Calculated properties

## Ca4(CN2)N2 in Pnma
r²SCAN+rVV10 results
volume of the conventional unit cell (36 atoms): 548.6 Å³

## Ca₄Ni₃PtGa₂ in Cm, #8
PET-OMat-S (machine-learned potential) results
volume of the conventional unit cell (20 atoms): 401.4 Å³

## V₂MnIr₃ in P4/mmm, #123
HISS results
remark: doubtful
volume of the conventional unit cell: 84.29 Å³
number of formula units Z: 1
volume per atom: 14.05 Å³

## Hf3NbO8 in Pm-3m
PBEsol results
volume of the conventional unit cell: 125.9 Å³
number of atoms in the cell: 12

## Mg₃Y₃PtSi₂ in P6̄2m, #189
GAM results
volume of the conventional unit cell: 188.3 Å³
number of atoms in the cell: 9
volume per atom: 20.92 Å³

## Pb4TeSe3 in C2/m
GFN1-xTB (tight binding) results
volume of the conventional unit cell: 431.3 Å³
number of formula units Z: 2
volume per atom: 26.96 Å³

## SnCdSeTe in Cm, #8
PBEsol results
volume of the conventional unit cell: 423.6 Å³
number of formula units Z: 4

## Au₂VCS in P6̄m2, #187
LDA results
volume of the conventional unit cell (Z = 1): 79.63 Å³
volume per atom: 15.93 Å³

## CoAuAg₆In₄ in Cm, #8
LDA results
volume of the conventional unit cell (Z = 2): 412.8 Å³

## Sc₂TeS₂ in P3̄m1, #164
HSE06+D3 results
volume of the conventional unit cell (Z = 1): 115.4 Å³
volume per atom: 23.08 Å³

## W₂Mn₅AlB₂ in P4/mbm, #127
r2SCAN results
volume of the conventional unit cell (Z = 2): 224.8 Å³

## BaNb4O6 in P4/mmm
WC results
volume of the conventional unit cell: 142.9 Å³
number of formula units Z: 1
volume per atom: 12.99 Å³

## LiBiCl₄ in C2/m, #12
optB88-vdW results
volume of the conventional unit cell: 300.3 Å³
number of atoms in the cell: 12
volume per atom: 25.02 Å³

## In₈AlGaP₆As₄ in C2, #5
PET-OMAD-S (machine-learned potential) results
volume of the conventional unit cell (40 atoms): 1015 Å³

## AuInTe2 in P3m1
PBEsol results
volume of the conventional unit cell: 131.4 Å³
number of formula units Z: 1

## TiVO₄ in Pc, #7
PBE results
volume of the conventional unit cell: 125.3 Å³
number of atoms in the cell: 12
volume per atom: 10.44 Å³